Calculated properties

[r²SCAN] KGaSi [P63/mmc]: cell volume V = 161.9 Å³, number of formula units Z = 2
[PET-MAD-S 1.6 (machine-learned potential)] Mg3Ir2Cu [Cmmm]: unit cell volume (12 atoms) = 176.7 Å³
[r²SCAN] RbCN [R3m]: unit cell volume (hexagonal axes) = 195.7 Å³, number of atoms in the cell = 9
[HSE06] Zn2SnGeO6 [R3]: cell volume V (hexagonal axes) = 311.3 Å³, number of formula units Z = 3